Calculated properties

formula  space group  theory  result
tetragonal ordered InSb0.5As0.5  P-4m2, No. 115  r2SCAN+rVV10  mean on-site interatomic force constant (IFC) for In 118 N/m; mean on-site interatomic force constant (IFC) for Sb 142 N/m; mean on-site interatomic force constant (IFC) for As 135 N/m
orthorhombic Rb2AgCl3  Pnma, No. 62  r2SCAN+rVV10  mean on-site interatomic force constant (IFC) for Rb 34 N/m; mean on-site interatomic force constant (IFC) for Ag 45 N/m; mean on-site interatomic force constant (IFC) for Cl 46 N/m
NiCr3S6  R-3  r2SCAN meta-GGA  mean on-site interatomic force constant (IFC) for Ni 66 N/m; mean on-site interatomic force constant (IFC) for Cr 155 N/m; mean on-site interatomic force constant (IFC) for S 136 N/m
triclinic C3H6LiO7P  P-1, No. 2  r2SCAN+rVV10  mean on-site interatomic force constant (IFC) for Li 79 N/m; mean on-site interatomic force constant (IFC) for H 232 N/m; mean on-site interatomic force constant (IFC) for C 843 N/m; mean on-site interatomic force constant (IFC) for P 1056 N/m; mean on-site interatomic force constant (IFC) for O 460 N/m